We ran DFT-r2SCAN on monoclinic Pd2SbTe2 [C2/m] and found that its ε′(633 nm) is -13 and its ε2 at 633 nm is 21. We ran DFT-r2SCAN on Pd3Pt2Sn2 [C2/m] and found that its ε′(633 nm) is -5.7 and its ε2 at 633 nm is 15.